Simulation summary

PBE0 run on m-HfO₂, Nb–H defect pair (Nb_Hf–Hᵢ) finished: charge-state transition level (2+/+) referenced to the VBM = 3.90 eV, charge-state transition level (+/0) referenced to the VBM = 3.95 eV, charge-state transition level (0/-) referenced to the VBM = 4.65 eV, charge-state transition level (-/2-) referenced to the VBM = 5.39 eV
r2SCAN with HSE06 band edges run on rhombohedral BiAlO3 (space group R3c), Si on Al's site (remark: further charges may be stable) finished: charge-state transition level (+/0) referenced to the VBM = 4.14 eV, charge-state transition level (+/0) under the CBM = 0.00 eV
r2SCAN with HSE06 band edges run on YSeF (space group P2₁/m, no. 11), N atom occupying a Se lattice site (NSe), 2e Wyckoff site, (x, y, z) = (0.59, 0.25, 0.77) finished: charge-state transition level (0/-) referenced to the VBM = 0.89 eV, charge-state transition level (0/-) under the CBM = 2.16 eV
HSE06 run on InGaZnO₄ (space group P2/m, no. 10), Hf–vacancy defect pair (HfIn–VGa), ordered arrangement of the alloy atoms (remark: Hf_In–v_Ga(+2) can rearrange into a lower defect; the host may rearrange around Hf_In–v_Ga(+2); the host may rearrange around Hf_In–v_Ga(+1); Hf_In–v_Ga can rearrange into a lower defect) finished: charge-state transition level (2+/+) referenced to the VBM = 0.62 eV, charge-state transition level (2+/+) under the CBM = 2.36 eV
r2SCAN+rVV10 with HSE06 band edges run on DyPSe₃S (space group P1̄, no. 2), vacancy on the S sublattice (VS) (remark: further charges may be stable; 4f levels left out) finished: charge-state transition level (+/0) referenced to the VBM = 0.75 eV, charge-state transition level (+/0) under the CBM = 1.38 eV
r2SCAN with HSE06 band edges run on K₂SrP₄O₁₂ (space group I4̄, no. 82), Ba atom occupying a K lattice site (BaK) finished: charge-state transition level (+/-) referenced to the VBM = 5.72 eV, charge-state transition level (+/-) under the CBM = 1.92 eV
r2SCAN with HSE06 band edges run on BaZnAsF (space group P4/nmm), C on As's site (remark: further charges may be stable) finished: charge-state transition level (0/-) referenced to the VBM = 0.47 eV, charge-state transition level (0/-) under the CBM = 0.53 eV
HSE06 run on CsSb(PO₄)₂ (space group P3̄, no. 147), Cl atom occupying an O lattice site (ClO), Wyckoff position 2d (1/3, 2/3, 0.15) finished: charge-state transition level (+/-) referenced to the VBM = 3.38 eV, charge-state transition level (+/-) under the CBM = 1.86 eV
DD-RSH-CAM run on Ca₂PtSnO₆ (space group P2₁/c, no. 14), vacancy on the O sublattice (VO), 4e Wyckoff site, (x, y, z) = (0.14, 0.2, 0.45) finished: charge-state transition level (-/2-) referenced to the VBM = 3.51 eV, charge-state transition level (-/2-) under the CBM = 0.19 eV
r2SCAN with HSE06 band edges run on K₅Y₂Si₄O₁₃F (space group P2₁/m, no. 11), O-on-F antisite defect (OF) (remark: further charges may be stable) finished: charge-state transition level (0/-) referenced to the VBM = 1.65 eV, charge-state transition level (0/-) under the CBM = 4.52 eV
DD-RSH-CAM run on Ag₆Mo₁₀O₃₃ (space group P1̄, no. 2), interstitial H (Hᵢ) (remark: further charges may be stable) finished: charge-state transition level (+/0) referenced to the VBM = 2.60 eV, charge-state transition level (+/0) under the CBM = 1.65 eV
r2SCAN with HSE06 band edges run on kyanite (Al₂SiO₅), interstitial O (Oᵢ) finished: charge-state transition level (2+/+) referenced to the VBM = 0.26 eV, charge-state transition level (2+/+) under the CBM = 7.44 eV, charge-state transition level (+/0) referenced to the VBM = 1.33 eV, charge-state transition level (+/0) under the CBM = 6.37 eV, charge-state transition level (0/2-) referenced to the VBM = 3.90 eV, charge-state transition level (0/2-) under the CBM = 3.80 eV
r2SCAN+rVV10 with HSE06 band edges run on BaAg₂SnSe₄ (space group I222, no. 23), K atom occupying a Ba lattice site (KBa) (remark: Its formation energy is below zero at every Fermi level, so either the crystal takes up this defect in bulk, or a competing phase that would limit it isn't listed) finished: charge-state transition level (0/-) referenced to the VBM = 0.03 eV, charge-state transition level (0/-) under the CBM = 0.83 eV
PBE0 run on cubic Y₂O₃ (space group Ia3̄, no. 206), Ca–Zr defect pair (CaY–ZrY) finished: charge-state transition level (+/0) referenced to the VBM = 0.78 eV, charge-state transition level (0/-) referenced to the VBM = 5.81 eV, charge-state transition level (-/2-) referenced to the VBM = 5.97 eV
r2SCAN with HSE06 band edges run on Na2Ca3Si6O16 (space group P-1), Ca vacancy, site 2i at 0.47 0.62 0.62 finished: charge-state transition level (2+/+) referenced to the VBM = 0.60 eV, charge-state transition level (2+/+) under the CBM = 5.48 eV, charge-state transition level (+/0) referenced to the VBM = 0.67 eV, charge-state transition level (+/0) under the CBM = 5.42 eV, charge-state transition level (-/2-) referenced to the VBM = 2.54 eV, charge-state transition level (-/2-) under the CBM = 3.54 eV
DD-RSH-CAM run on PbTiO₃ (space group C2/c, no. 15), Tl atom occupying a Pb lattice site (TlPb) finished: charge-state transition level (+/-) referenced to the VBM = 1.49 eV, charge-state transition level (+/-) under the CBM = 3.26 eV